DFT results

Cd3Cr9S16 in Cmc21 | r2SCAN | total magnetic moment per atom: 0.00 μB per atom
Bi6TaO12 in R-3 | r2SCAN | total magnetic moment per atom: 0.00 μB per atom
Ag3SF in R3 | r2SCAN | total magnetic moment per atom: 0.00 μB per atom
Cs2TlBaBr6 in P21/c | r2SCAN+rVV10 | total magnetic moment per atom: 0.00 μB per atom
Fe2Co2Al7 in C2/m | LDA | total magnetic moment per atom: 0.29 μB per atom
rocksalt manganese selenide | r2SCAN | total magnetic moment per atom: 0.00 μB per atom
cesium cobaltinitrite in Fm-3 | r2SCAN+rVV10 | total magnetic moment per atom: 0.00 μB per atom
Li3Mn3Ti2O10 in P-1 | r2SCAN+U | total magnetic moment per atom: 0.00 μB per atom
CoI2·2H2O in P-1 | r2SCAN+U+rVV10 | total magnetic moment per atom: 0.00 μB per atom
ZnIn5O8 in F-43m | r2SCAN | total magnetic moment per atom: 0.00 μB per atom
CuV4Te8 in F-43m | r2SCAN+rVV10 | total magnetic moment per atom: 0.53 μB per atom
GaVSe3 in Pnma | r2SCAN | total magnetic moment per atom: 0.00 μB per atom